First-principles data

Task: estimate the DFT (r2SCAN) result for PtSiSb [P21/c].
Answer: energy above the ground-state hull 9 meV atom⁻¹, atomisation energy per atom 4.81 eV atom⁻¹, mass density 9.68 g/cm³ and ΔE_f with SOC -0.499 eV atom⁻¹

Q: What does r²SCAN+U+rVV10 give for a (110) slab of Cu3 O4 [C2/m]?
A: The specific surface energy is 0.74 J/m^2.

Q: What does r²SCAN+rVV10 give for CuSe2O5 [C2/c]?
A: The vibrational free energy at 50 K is 66 meV atom⁻¹, the vibrational free energy at 100 K is 64 meV atom⁻¹, the vibrational free energy at 200 K is 52 meV atom⁻¹, the vibrational free energy at 298 K is 33 meV atom⁻¹, the vibrational free energy at 600 K is -61 meV atom⁻¹ and the vibrational free energy at 1000 K is -241 meV atom⁻¹.

Task: estimate the r²SCAN with spin–orbit coupling result for CoRh5Ir4 [P4/mmm].
Answer: μ_orb of Co (spins ∥ c) 0.077 μB and orbital moment of Co for a-axis magnetisation 0.067 μB

Task: estimate the r²SCAN+rVV10 result for C₂₆H₆F₄N₄S₄ [P1̄].
Answer: mean C Bader volume 9.4 Å3, mean H Bader volume 6.5 Å3, mean N Bader volume 22.1 Å3, mean S Bader volume 24.8 Å3 and mean F Bader volume 14.4 Å3

Q: What does hybrid DFT (HSE06) give for Be1 Mg1 Te2 [Pna2₁]?
A: The computed lowest direct bandgap is 3.26 eV.

Task: estimate the r²SCAN+rVV10 with HSE06 band edges result for a native Sn interstitial (Snᵢ) in tin(IV) iodate [P1̄] (remark: further charges may be stable).
Answer: (4+/2+) CTL above the VBM 1.83 eV, (4+/2+) CTL below the CBM 2.38 eV, (2+/0) CTL above the VBM 2.27 eV and (2+/0) CTL below the CBM 1.94 eV

Q: What does r²SCAN with spin–orbit coupling give for conduction electrons in calcium pyrotantalate [C2/m]?
A: The maximum PF/τ at 300 K is 13 ×10¹⁰ W/(m K² s), the maximum PF/τ at 600 K is 11 ×10¹⁰ W/(m K² s) and the maximum PF/τ at 900 K is 8.9 ×10¹⁰ W/(m K² s).

Task: estimate the r²SCAN+rVV10 result for K₂NaH₂IO₆·4H₂O [P1̄].
Answer: compression modulus 34 GPa

Task: estimate the DFT (r2SCAN) result for Fe3 Sn1 Ti2 [P6₃/mmc].
Answer: maximum ρλ over the transport axes 33.6 ×10⁻¹⁶ Ω m² and degree of transport spin polarisation 49 %

Q: What does DFT (r2SCAN) give for Ag1 Co2 La2 [Cmmm]?
A: The mass density is 7.36 g/cm³.

Task: estimate the r²SCAN+rVV10 result for Cl2 Cr2 S1 Se1 [Pmm2].
Answer: net magnetization 1.00 Bohr magnetons per atom

Q: What does DFT (r2SCAN) give for Gd1 N3 Zn3 [P6₃/mmc]?
A: The energy separation to the next valence band of the same spin is 0.00 eV.

Q: What does DFT (r2SCAN) give for FePd9Sn2 [P4/mmm]?
A: The rigidity modulus is 56.2 GPa, the elastic modulus is 152 GPa, the Poisson's ratio is 0.35, the mass density is 11.2 g/cm³, the K is 172 GPa and the A^U is 0.85.

Task: estimate the r²SCAN+rVV10 result for C₅H₅ClCuN₂O₃ [C2/c].
Answer: absolute value of the nuclear quadrupole coupling constant of chlorine 27.9 MHz and highest Cl NQR frequency 14.1 MHz

Task: estimate the DFT (r2SCAN) result for Pt substituting for Al at the Al(001)/Si(001) interface (1.69×10¹⁴ cm⁻²) (remark: an idealized interface; this method failed its lab check).
Answer: Φ_Bn 0.61 eV and hole Schottky barrier height 0.17 eV